| crystal | space group | method | result |
|---|---|---|---|
| α-KHF2 | I4/mcm | r²SCAN | average on-site force constant of K 46 N/m; average on-site force constant of H 101 N/m; average on-site force constant of F 123 N/m |
| ZnSn(BO3)2 | R-3 | r²SCAN | average on-site force constant of Zn 120 N/m; average on-site force constant of Sn 423 N/m; average on-site force constant of B 623 N/m; average on-site force constant of O 348 N/m |
| monoclinic LiNiO2 | C2/m, #12 | r2SCAN+U | average on-site force constant of Li 49 N/m; average on-site force constant of Ni 406 N/m; average on-site force constant of O 200 N/m |
| hexagonal Ni2ZrSb | P6_3/mmc, #194 | r²SCAN | average on-site force constant of Ni 99 N/m; average on-site force constant of Zr 132 N/m; average on-site force constant of Sb 183 N/m |